InS(010) (Pnnm)/SrZrO3(110) (Pm-3m), coincidence cell 2; r²SCAN+rVV10; W_sep 1.12 J/m2; shortest film–substrate distance 2.09 Å; interfacial dipole energy 1.50 eV
ScTaO4(010) (P2/c)/CaSO4(010) (Cmcm); r²SCAN+rVV10; W_sep 0.787 J/m2; shortest film–substrate distance 2.34 Å; interfacial dipole energy 0.116 eV
CoSi2(111) (Fm-3m)/W(111) (Im-3m); r²SCAN+rVV10; W_sep 4.17 J/m2; shortest film–substrate distance 2.33 Å; Φ(CoSi2) − Φ(W) 0.879 eV
TaRuSb(110) (F-43m)/CaF2(110) (Fm-3m); r²SCAN+rVV10; W_sep 0.94 J/m2; shortest film–substrate distance 1.98 Å; interfacial dipole energy 2.45 eV